At the r2SCAN+U level, FeZn₃Ca₄Si₈O₂₄ (space group P1) shows an average net Bader charge per Ca atom of 1.64 e, an average net Bader charge per Zn atom of 1.43 e, an average net Bader charge per Fe atom of 1.52 e, an average net Bader charge per Si atom of 3.32 e and an average net Bader charge per O atom of -1.62 e.
According to r2SCAN+rVV10, sodium hexabromorhenate(IV) (space group R3̄) has an average net Bader charge per Na atom of 0.87 e, an average net Bader charge per Re atom of 1.49 e and an average net Bader charge per Br atom of -0.54 e.
According to DFT (r2SCAN), Al₄PdLa (space group Cmcm) has an average net Bader charge per La atom of 1.23 e, an average net Bader charge per Pd atom of -3.45 e and an average net Bader charge per Al atom of 0.56 e.
At the DFT (r2SCAN) level, Ca2AgCoN2 (space group Pmmm) shows an average net Bader charge per Ag atom of 0.12 e, an average net Bader charge per Ca atom of 1.44 e, an average net Bader charge per Co atom of 0.18 e and an average net Bader charge per N atom of -1.59 e.
According to r2SCAN+U, trilayer nickelate Ni₃Nd₄O₁₀ (space group P2₁/c) has an average net Bader charge per Nd atom of 2.19 e, an average net Bader charge per Ni atom of 1.39 e and an average net Bader charge per O atom of -1.29 e.
According to DFT (r2SCAN), CoCa₇N₆ (space group Pbcn) has an average net Bader charge per Ca atom of 1.40 e, an average net Bader charge per Co atom of 1.17 e and an average net Bader charge per N atom of -1.83 e.
According to r2SCAN+rVV10, CaSrAsI (space group R3m) has an average net Bader charge per Sr atom of 1.44 e, an average net Bader charge per Ca atom of 1.45 e, an average net Bader charge per As atom of -2.03 e and an average net Bader charge per I atom of -0.86 e.
At the DFT (r2SCAN) level, pentasilver orthoperiodate (space group R3̄c) shows an average net Bader charge per Ag atom of 0.65 e, an average net Bader charge per I atom of 3.47 e and an average net Bader charge per O atom of -1.12 e.
At the DFT (r2SCAN) level, Rh₂HfMg (space group Fm3̄m) shows an average net Bader charge per Mg atom of 1.58 e, an average net Bader charge per Hf atom of 1.66 e and an average net Bader charge per Rh atom of -1.62 e.
According to DFT (r2SCAN), FeCa₆N₅ (space group P6₃/mcm) has an average net Bader charge per Ca atom of 1.42 e, an average net Bader charge per Fe atom of 0.77 e and an average net Bader charge per N atom of -1.86 e.
According to DFT (r2SCAN), Ti₄CP₂ (space group Pbam) has an average net Bader charge per Ti atom of 1.44 e, an average net Bader charge per C atom of -2.17 e and an average net Bader charge per P atom of -1.79 e.
At the r2SCAN+rVV10 level, OsHg₂Cl₈ (space group C2/m) shows an average net Bader charge per Hg atom of 0.88 e, an average net Bader charge per Os atom of 1.54 e and an average net Bader charge per Cl atom of -0.41 e.